Within r2SCAN, tetragonal La2MgFeC (P4/mmm) is found to have a L* (CIELAB colour) of 78, an a* coordinate in CIELAB color space of 0.00, a CIE 1976 b* coordinate of -1 and a C* (CIELAB color) of 1.